Compound; Space group; Method; Volume-normalized absorption cross-section of a small spherical particle in water, averaged over λ = 700–1350 nm [μm² per μm³]; Volume-normalized absorption cross-section of a small spherical particle in water, averaged over λ = 400–700 nm [μm² per μm³]
V2RuSi; F-43m; DFT-r2SCAN; 2.7; 5.8
Sr2Ru2Ge; Immm; DFT-r2SCAN; 4.1; 17.3